When Cd2Cu2Sr3P4 in P-3m1 is calculated with r2SCAN meta-GGA, the in-plane (ab) electron effective mass is 0.63 m_0 and the electron effective mass along c is 0.59 m_0.
When mobile electrons in rock-salt scandium(III) nitride in Fm-3m is calculated with HSE06 + SOC, the maximum power factor divided by relaxation time at 300 K is 10 ×10¹⁰ W/(m K² s), the maximum power factor divided by relaxation time at 600 K is 28 ×10¹⁰ W/(m K² s) and the maximum power factor divided by relaxation time at 900 K is 49 ×10¹⁰ W/(m K² s).
We ran MACE-MPA-0 (machine-learned potential) on In3Cu3Ni4 in P2/m and found that its lowest zone-center optical phonon frequency (negative if imaginary) is 52.20 cm^-1.
We ran PBEsol+U on TaTiO4 in Cmmm and found that its wavenumber of the most intense infrared band is 242 cm^-1, its infrared intensity IIR of the strongest IR-active phonon is 2398 km/mol, its total intensity of the IR-active modes is 9035 km/mol and its highest polar LO phonon frequency is 800 cm^-1.
When CoPbSiO4 in P6_3 (temperature: 300) is calculated with Boltzmann equation in the hybrid HSE06 (remark: without scattering by spins), the HSE06-BTE ⟨κl⟩ at 300 K is 1.04 W/mK, the phonon thermal conductivity κph in the direction where it is lowest, from the Boltzmann equation with HSE06 at 300 K is 1.03 W/mK and the HSE06 Boltzmann-transport lattice thermal conductivity anisotropy (highest/lowest direction) at 300 K is 1.03.
When holes in ScSi4B18C in C2/m is calculated with r2SCAN + SOC (remark: The undoped crystal's own electrons and holes change the coefficient by 10 μV/K or more up to 10¹⁸ per cm³ at 900 K, and the second set's often at heavier doping and lower temperature too. Those values hang on the gap, and on giving electrons and holes the same relaxation time. r2SCAN usually makes a gap too narrow), the maximum power factor divided by relaxation time at 300 K is 20 ×10¹⁰ W/(m K² s), the maximum power factor divided by relaxation time at 600 K is 40 ×10¹⁰ W/(m K² s) and the maximum power factor divided by relaxation time at 900 K is 51 ×10¹⁰ W/(m K² s).
When MoCa3N4 in Pmn2_1 (at 600 K) is calculated with r2SCAN meta-GGA, the κph is 5.0 W/mK, the lattice thermal conductivity κ_pure of isotopically pure material is 5.0 W/mK, the κ_lat (grain size 100 nm) is 3.8 W/mK, the thermal diffusivity of the lattice is 2.1 mm²/s, the isochoric heat capacity per unit volume is 2.34 MJ/(m³ K) and the anharmonic linewidth/frequency (heat-capacity-weighted, %) is 3.5.
When TiCoNiGe in F-43m is calculated with r2SCAN meta-GGA, the volume scaling exponent of the magnetic moment is 1.30 and the incompressibility K is 183 GPa.
We ran HSE06 hybrid DFT on GaFeNi2N in P4/mmm and found that its lowest zone-center optical phonon frequency (negative if imaginary) is 20.11 cm^-1.
When mobile electrons in strontium yttrate (SrY2O4) in Fd-3m is calculated with HSE06 + SOC, the maximum PF/τ at 600 K with a Seebeck coefficient of at least 100 μV/K in magnitude is 7.5 ×10¹⁰ W/(m K² s) and the maximum PF/τ at 900 K with a Seebeck coefficient of at least 100 μV/K in magnitude is 18 ×10¹⁰ W/(m K² s).
We ran r2SCAN meta-GGA on calcium monoaluminate (CaAl2O4) in P2_1 and found that its nb is 1.664. As measured, CaAl2O4 (P21/c) has a refractive index of 1.643 (at 589 nm).
When Rb2Pt(H2O2)(CN)4 in C2/c is calculated with r2SCAN + SOC, the hole-band spin splitting is 0.00 meV, the valence-band spin-splitting constant is 0.00 eV Å, the CB spin splitting is 0.00 meV and the coefficient α of the linear-in-k spin splitting in the conduction band is 0.00 eV Å.